1. RbBa2Ni2F9 [R3m]: r²SCAN+U cell volume V (hexagonal axes, Z = 3) 607.3 Å³